At the DFT-r2SCAN level, Mg5Si2O8F2 (P21/c) shows a second-order elastic constant C11 of 211 GPa, a second-order elastic constant C12 of 71.8 GPa, a second-order elastic constant C13 of 75.7 GPa, a second-order elastic constant C22 of 288 GPa, a second-order elastic constant C23 of 69.0 GPa and a second-order elastic constant C33 of 206 GPa.

At the DFT-r2SCAN level, Ba2Ni2Ge2N (C2/m) shows a second-order elastic constant C11 of 70.4 GPa, a second-order elastic constant C12 of 36.6 GPa, a second-order elastic constant C13 of 35.4 GPa, a second-order elastic constant C22 of 115 GPa, a second-order elastic constant C23 of 45.9 GPa and a second-order elastic constant C33 of 98.3 GPa.

At the DFT-r2SCAN level, the iridium zirconium germanide Ir2ZrGe (Cmcm) shows a second-order elastic constant C11 of 268 GPa, a second-order elastic constant C12 of 217 GPa, a second-order elastic constant C13 of 201 GPa, a second-order elastic constant C22 of 257 GPa, a second-order elastic constant C23 of 129 GPa and a second-order elastic constant C33 of 422 GPa.

At the DFT-r2SCAN level, the rubidium thorium molybdenum oxide Rb2ThMo3O12 (C2/c) shows a second-order elastic constant C11 of 71.6 GPa, a second-order elastic constant C12 of 27.7 GPa, a second-order elastic constant C13 of 21.8 GPa, a second-order elastic constant C22 of 43.2 GPa, a second-order elastic constant C23 of 16.8 GPa and a second-order elastic constant C33 of 72.0 GPa.

At the DFT-r2SCAN level, the rubidium zinc oxide Rb2ZnO2 (P21/c) shows a second-order elastic constant C46 of -1.4 GPa.

According to DFT-r2SCAN, the lanthanum titanium tantalum oxide LaTiTaO6 (C2) has a second-order elastic constant C11 of 177 GPa, a second-order elastic constant C12 of 67.3 GPa, a second-order elastic constant C13 of 101 GPa, a second-order elastic constant C22 of 226 GPa, a second-order elastic constant C23 of 129 GPa and a second-order elastic constant C33 of 237 GPa.

At the DFT-r2SCAN level, Si3As4 (P-43m) shows a second-order elastic constant C11 of 111 GPa, a second-order elastic constant C12 of 43.4 GPa and a second-order elastic constant C44 of 57.7 GPa.

At the DFT-r2SCAN level, ordered Ta2.5Nb2.5Si3 (Cm) shows a second-order elastic constant C46 of 2.2 GPa.